Calculated properties

Task: estimate the TASK result for tetragonal Br5 Cl1 Hf1 K2 (No. 107) (on the lattice of Rb2HfClBr5).
Answer: calculated band gap 4.51 eV

Q: What does GW (G0W0 from r2SCAN) give for magnesioferrite (MgFe₂O₄)?
A: The calculated band gap is 2.59 eV.

Q: What does r2SCAN give for Ba6Ga2Sb (Immm)?
A: The calculated band gap is 0.00 eV.

Task: estimate the r2SCAN result for orthorhombic Mg1 Ni2 Y2 (No. 71).
Answer: calculated band gap 0.00 eV

Experiment gives Pt0.5Ni0.5 (alloy, disordered fcc, Fm-3m) a band gap of 0 eV (a metal, no gap).
Q: What does HSE06 give for tetragonal Ni1 Pt1 (No. 129)?
A: The calculated band gap is 0.00 eV.

As measured, bulk Mn (β, P4132) has a band gap of 0 eV (metallic, no gap).
Task: estimate the PBEsol result for the (0001) facet of rhombohedral Mn (No. 166) (9.9 Å film).
Answer: calculated band gap 0.00 eV

Q: What does PBEsol+DMFT give for orthorhombic Ag1 Ba1 Cu1 O4 Sr1 (No. 47) (+3.6% shear strain between [100] and [001])?
A: The calculated band gap is 0.00 eV.

Q: What does r2SCAN give for orthorhombic Ca5 In6 Mg1 (No. 71)?
A: The calculated band gap is 0.00 eV.